Calculated properties

formula & space group & functional & result \\
\hline
Ca₅MgCu₄ & C2/m, No. 12 & r2SCAN & E above hull 60 meV per atom; cohesive energy per atom 2.82 eV/atom; D(EF) 0.61 per eV per atom; bare Sommerfeld coefficient 14.4 mJ/(mol K²); crystallographic density Dx 2.96 g/cc \\
Hf₂IrGa₂ & P4/mnc, No. 128 & r2SCAN & E above hull 19 meV per atom; cohesive energy per atom 5.88 eV/atom; D(EF) 0.13 per eV per atom; bare Sommerfeld coefficient 1.50 mJ/(mol K²); crystallographic density Dx 13.39 g/cc; E_form (SOC) -0.781 eV/atom \\
Rb₃Cu₂PuCl₉ & C2/m, No. 12 & r2SCAN+rVV10 & E above hull 30 meV per atom; cohesive energy per atom 3.61 eV/atom; D(EF) 0.24 per eV per atom; bare Sommerfeld coefficient 8.5 mJ/(mol K²); crystallographic density Dx 4.01 g/cc; E_form (SOC) -1.851 eV/atom \\
Pd₂AuIn & P4/mmm, No. 123 & r2SCAN & E above hull 0.0 meV per atom; cohesive energy per atom 3.98 eV/atom; D(EF) 0.18 per eV per atom; bare Sommerfeld coefficient 1.72 mJ/(mol K²); crystallographic density Dx 13.11 g/cc; E_form (SOC) -0.481 eV/atom \\
La₄Rh₂I & R3̄m, No. 166 & r2SCAN+rVV10 & E above hull 39 meV per atom; cohesive energy per atom 5.17 eV/atom; D(EF) 0.84 per eV per atom; bare Sommerfeld coefficient 13.86 mJ/(mol K²); crystallographic density Dx 6.54 g/cc; E_form (SOC) -0.875 eV/atom \\
ScAl₂Ge & P4/mmm, No. 123 & r2SCAN & E above hull 79 meV per atom; cohesive energy per atom 4.18 eV/atom; D(EF) 0.35 per eV per atom; bare Sommerfeld coefficient 3.32 mJ/(mol K²); crystallographic density Dx 4.13 g/cc \\
Sr₂PtAu & Amm2, No. 38 & r2SCAN & E above hull 8 meV per atom; cohesive energy per atom 4.04 eV/atom; D(EF) 0.39 per eV per atom; bare Sommerfeld coefficient 3.64 mJ/(mol K²); crystallographic density Dx 8.47 g/cc; E_form (SOC) -0.833 eV/atom \\
Y₈Ge₃BiTe₄ & R3̄m, No. 166 & r2SCAN+rVV10 & E above hull 3 meV per atom; cohesive energy per atom 5.15 eV/atom; D(EF) 0.17 per eV per atom; bare Sommerfeld coefficient 6.2 mJ/(mol K²); crystallographic density Dx 6.08 g/cc; E_form (SOC) -1.421 eV/atom \\